Computed values

compound; space group; system; observed; method; remark; result
CeMgSbN(1 0 2) surface; P4/nmm; -; -; r2SCAN meta-GGA; -; surface energy σ 0.6 J/m2
Sr2CaAg2; P4/mbm; -; -; r2SCAN meta-GGA; -; "average net Bader charge per Sr atom 1.23 e; average net Bader charge per Ca atom 0.71 e; average net Bader charge per Ag atom -1.59 e"
TaRu3(2 2 1) surface; Pm-3m; -; -; r2SCAN meta-GGA; -; surface energy σ 2.8 J/m2
LuNi2Be3; P6/mmm; -; -; r2SCAN meta-GGA; -; mean atomic volume 12 A^3/atom
Na3Sc2AlSe6; C2/m; -; -; r2SCAN meta-GGA; -; "closest Al–Se contact distance 2.60 Å; closest Sc–Se contact distance 2.72 Å; closest Na–Se contact distance 2.95 Å"
C8H8N2S2; P21/c; -; -; r2SCAN+rVV10 shifted to the HSE06 gap; -; "photon energy at which the direct absorption coefficient reaches 1 μm⁻¹ 3.19 eV; theoretical absorption onset energy minus bandgap 0.04 eV; photon energy at which the direct absorption coefficient reaches 10 μm⁻¹ 3.57 eV; linear absorption coefficient (direct transitions, 589 nm) 0.00 per μm; ideal solar cell efficiency for a 0.5 μm thick absorber with direct absorption only 2.8 %"
Ho4CoCd; F-43m; -; -; r2SCAN meta-GGA; -; incompressibility 62 GPa
MgFe2O4; Imma; -; MgFe2O4 (Fd-3m): formation enthalpy = -1427.7 kJ/mol (298 K); DFT-LDA; -; formation energy -1.9 eV per atom
CdZn2S2Se; Imm2; -; -; M11; -; theoretical minimum direct band gap 7.138 eV
Ru3Sn7; Im-3m; calculated at 300 K; -; r2SCAN meta-GGA; -; "percentage ratio of third-order to harmonic forces under classical thermal sampling 18; four-phonon scattering as a percentage of all scattering of heat-carrying phonons 3; tunnelling contribution as a percentage of thermal conductivity 7"
Rh3IrPt12; P4/mmm; -; -; r2SCAN meta-GGA; -; "elastic tensor component C11 343 GPa; elastic tensor component C12 213 GPa; elastic tensor component C13 215 GPa; elastic tensor component C33 344 GPa; elastic tensor component C44 103 GPa; elastic tensor component C66 101 GPa"
Fe3AlC; R-3m; -; -; r2SCAN + SOC; -; Fe orbital moment for magnetization along the a axis 0.050 μB
Ba2SiSe4; P21/c; -; -; r2SCAN+rVV10; -; "closest Si–Se contact distance 2.27 Å; closest Ba–Se contact distance 3.18 Å"
Ti3IrCo2; P4/mmm; -; -; PET-OMat-S (machine-learned potential); -; incompressibility 167 GPa
PtGeSeS2; C2/m; at 600 K; -; r2SCAN+rVV10; -; "percentage ratio of third-order to harmonic forces under classical thermal sampling 23; four-phonon scattering as a percentage of all scattering of heat-carrying phonons 17; tunnelling contribution as a percentage of thermal conductivity 1"
Pd3B(010) on an YAg(110) substrate; -; -; -; r2SCAN+rVV10; -; "interfacial work of separation 3.08 J/m2; shortest film–substrate distance 2.59 Å; work function difference (film minus the substrate) 0.96 eV"
Bi3RuO7; C2221; -; -; r2SCAN meta-GGA; "has imaginary modes; may be too low, without LO-TO splitting"; ω_max 713 cm⁻¹
GeVO4; I-4; -; -; r2SCAN+U; -; "hole effective mass m_h* in the (001) plane 2.5 m₀; m*_h,∥c 29 m₀"
Na3CePa2Te6; C2/m; -; -; r2SCAN+rVV10; -; total DOS at the Fermi energy calculated with SOC 0.83 per eV per atom
In2S3; R-3; -; -; r2SCAN meta-GGA; -; lowest optical phonon frequency at Γ (imaginary shown as negative) 64.27 cm⁻¹
Dy2MoO6; C2/c; -; -; r2SCAN meta-GGA; 4f levels left out; theoretical min. direct gap 2.32 eV
Sc3CoAg2; Cmmm; -; -; r2SCAN meta-GGA; -; formation energy -0.3 eV per atom
Hf2VAl3; R-3m; -; -; r2SCAN meta-GGA; metallic, and in good metals electrons carry most of the heat; "B/G ratio 1.24; compressional wave velocity 5.84 km s⁻¹; v_t 3.64 km s⁻¹; average sound velocity 4.01 km s⁻¹; θ_Debye 462 K; theoretical minimum κ_L 1.1 W/mK"
Sr2PdCu4Ge3; P-4m2; -; -; r2SCAN meta-GGA; -; DOS at E_F 0.39 per eV per atom
Tl3Fe2Se4; C2/m; -; -; r2SCAN+rVV10; -; "principal component of the electric field gradient at the iron site 5.00 ×10²¹ V/m²; EFG asymmetry parameter η at the Fe site 0.67"
NbPd14Zn; P4/mmm; -; -; r2SCAN meta-GGA; -; "width of the hyperbolic region 0.00 eV; mean imaginary dielectric constant ε₂ due to interband transitions at wavelengths of 800 to 2500 nm 58"
Hg4TeS3; Pmn21; -; -; r2SCAN + SOC; The undoped crystal's own electrons and holes change the coefficient by 10 μV/K or more up to 10¹⁹ per cm³ at 300 K, up to 10²⁰ at 600 K and up to 10²⁰ at 900 K, and the second set's often at heavier doping and lower temperature too. Those values, of which some even have their sign reversed, hang on the gap, and on giving electrons and holes the same relaxation time. r2SCAN usually makes a gap too narrow; "intrinsic S_aa(300 K) -59 μV/K; intrinsic S_aa(600 K) -56 μV/K; intrinsic S_aa(900 K) -54 μV/K; intrinsic Seebeck coefficient along the b axis at 300 K -85 μV/K; intrinsic Seebeck coefficient along the b axis at 600 K -74 μV/K; intrinsic Seebeck coefficient along the b axis at 900 K -69 μV/K"
In2ZnSiN4; Pm; -; -; DFT (PBEsol); -; theoretical minimum direct band gap 0.324 eV
Li3Ba3CuZnGe2SiS12; P1; P at the S position (P_S); -; r2SCAN meta-GGA; -; room-temperature spectral width of the acceptor emission 0.37 eV
Ti2ZnB2(0 0 1) surface; Cmmm; terminated by 2 Ti, with ZnB2 beneath; -; r2SCAN meta-GGA; -; vacuum work function 4.1 eV
BaMnO3; P-6m2; -; BaMnO3 (hexagonal, P63/mmc): ordered moment = 3 μB (for Mn, 1.8 K); r2SCAN+U; -; "maximum integrated spin magnetization within an atomic sphere 2.57 μB; mean spin-splitting energy over the uppermost 1 eV of the occupied bands 0.006 eV; mean spin splitting ⟨ΔE_s⟩ of the empty bands (lowest 1 eV) 0.001 eV; energy of the lowest competing magnetic order relative to the lowest altermagnetic order 2.2 meV per magnetic atom"
diamond cubic Si; Fd-3m; Pd on Si's site, in the growth that favours it most; -; r2SCAN with HSE06 band edges; further charges may be stable; formation energy for E_F in the middle of the band gap 2.01 eV